First-principles data

Q: What does r2SCAN give for Cu5Al9TiS20 [R-3m]?
A: The formation energy per atom is -1.00 eV atom⁻¹.

Q: What does r2SCAN give for tetragonal lanthanum manganese palladium arsenide La$_2$MnPd$_4$As$_3$ [P$\bar{4}$m2, No. 115]?
A: The formation energy per atom is -0.95 eV atom⁻¹.

Q: What does rVV10 give for monoclinic TiPt$_2$Se$_5$Te [Cm, No. 8] (pressure: 1.5 GPa)?
A: The average volume per atom is 23.2 Å^3/atom.

Q: What does r²SCAN+rVV10 give for monoclinic CdSnSbAs [Cc, No. 9] (evaluated at temperature T = 300 K)?
A: The Λ$_{median}$ of heat-carrying phonons is 190 nm, the median heat-carrier speed is 1.9 km/s and the median relaxation time of heat-carrying phonons is 95 ps.

Q: What does r²SCAN+U give for triclinic Li$_5$Fe$_2$(CO$_3$)$_2$(PO$_4$)$_2$ [P1, No. 1]?
A: The splitting between the top valence band and the next same-spin band is 1.18 eV.

Task: estimate the the study of adsorption in HSE06+D4 (starting from r²SCAN's structures) result for the (0001) surface plane of trigonal cobalt aluminum germanide Co$_2$AlGe$_2$ [P$\bar{3}$m1, No. 164].
Answer: ΔE_H* (HSE06+D4) -0.21 eV, E$_{ads}$ of CO (HSE06+D4) -1.29 eV and hydrogen adsorption energy minus CO adsorption energy from HSE06 with the D4 dispersion correction 1.08 eV

Task: estimate the PBEsol result for W4TiC5 [Amm2].
Answer: ρ(300 K) 50.6 μΩ·cm

Task: estimate the vdW-DF2 result for Cr substituting for Ge in monoclinic CuInGeO$_4$ [Cc, No. 9] (1/4 substitution) (remark: doubtful: differences from other cells or methods may come from unequal k-meshes, smearings or other settings).
Answer: largest local magnetic moment (spin contribution) 1.796 μB

Q: What does r2SCAN give for monoclinic Ca$_4$DyO(BO$_3$)$_3$ [Cm, No. 8]?
A: The vibrational contribution to the free energy at 50 K is 86 meV atom⁻¹, the vibrational contribution to the free energy at 100 K is 85 meV atom⁻¹, the vibrational contribution to the free energy at 200 K is 76 meV atom⁻¹, the vibrational contribution to the free energy at 298 K is 61 meV atom⁻¹, the vibrational contribution to the free energy at 600 K is -19 meV atom⁻¹ and the vibrational contribution to the free energy at 1000 K is -176 meV atom⁻¹.

Q: What does HSE06+D3 give for trigonal In$_7$GaSe$_4$S$_4$ [P3m1, No. 156] (-1.5% [0001] uniaxial strain)?
A: The theoretical E$_g$ is 1.36 eV.

Q: What does PBEsol give for the (110) surface plane of cubic copper gallium germanide CuGaGe [F$\bar{4}$3m, No. 216] (d$_{slab}$ = 10.2 Å)?
A: The density of electronic states g(E) within roughly 0.2 eV on either side of the Fermi level is 0.418 states/eV per atom.

Task: estimate the LDA result for BaPt2Au3 [P6/mmm] (remark: doubtful).
Answer: density of electronic states g(E) within roughly 0.4 eV on either side of the Fermi level 0.392 states/eV per atom

Q: What does PBEsol give for the (10-10) surface of FeCo3Ni8 [P-31m] (3.7 Å film)?
A: The net magnetic moment μ is 1.21 Bohr magnetons per atom.

Task: estimate the r2SCAN result for orthorhombic dicalcium germanate [Fddd, No. 70].
Answer: bulk elastic modulus 101 GPa

Q: What does r2SCAN give for hexagonal Sc$_4$AuGeC$_2$ [P$\bar{6}$m2, No. 187] (remark: metallic, and in good metals electrons carry most of the heat)?
A: The Pugh's ductility index (B/G) is 1.94, the longitudinal sound velocity is 5.62 km/s, the transverse wave speed c$_T$ is 3.10 km/s, the average sound velocity is 3.46 km/s, the characteristic Debye temperature Θ is 403 K and the minimum phonon thermal conductivity is 1.0 W/m·K.

Q: What does HSE06 give for tetragonal Pr$_2$RuOsP$_2$O$_2$ [P$\bar{4}$m2, No. 115] (remark: 4f levels left out)?
A: The theoretical E$_g$ is 0.00 eV.

Task: estimate the r²SCAN+rVV10 result for cubic tellurium [Pm$\bar{3}$m, No. 221].
Answer: abs. cross section per particle volume (small sphere in water, 400–700 nm) 1.5 μm²/μm³ and abs. cross section per particle volume (small sphere in water, 700–1350 nm) 0.24 μm²/μm³

Q: What does r²SCAN+rVV10 give for orthorhombic CsDySb$_2$Te$_5$ [Pnma, No. 62]?
A: The bulk elastic modulus is 28 GPa.

Task: estimate the r2SCAN result for hexagonal cerium silver germanide CeAgGe [P6$_3$mc, No. 186] (evaluated at temperature T = 300 K).
Answer: lattice thermal conductivity along the a axis 3.0 W/m·K, lattice thermal conductivity along [010] 3.0 W/m·K and κ$_L$,c 2.8 W/m·K

Task: estimate the r2SCAN result for tetragonal mercury tin lead phosphide Hg$_2$SnPbP$_4$ [I$\bar{4}$, No. 82] (remark: without LO-TO splitting).
Answer: ω$_{max}$(Γ) 328 cm-1

Q: What does r²SCAN shifted to the HSE06 gap give for tetragonal potassium strontium neptunium oxide K$_2$SrNp$_2$O$_7$ [I4/mmm, No. 139]?
A: The theoretical absorption onset relative to the band gap is 0.69 eV, the E$_{onset}$ (direct absorption, α = 10/μm) is 3.19 eV, the α$_{direct}$ at λ = 589 nm is 0.00 per μm and the ideal solar cell efficiency η (thickness L = 0.5 μm, direct absorption) is 2.4 %.

Q: What does r2SCAN give for orthorhombic Hf-Ta-Ga compound Hf$_3$TaGa$_2$ [Fmm2, No. 42]?
A: The net magnetic moment μ is 0.00 Bohr magnetons per atom.

Task: estimate the r2SCAN result for SmK₃Si₂O₇ [P6₃/mcm].
Answer: electron occupation of the 2p subshell per oxygen atom 5.1 and band center ε_2p − E$_{VBM}$ of occupied O states -2.05 eV

Task: estimate the r2SCAN result for rhombohedral copper zinc sulfide CuZnS$_2$ [R3m, No. 160].
Answer: average volume per atom 18.2 Å^3/atom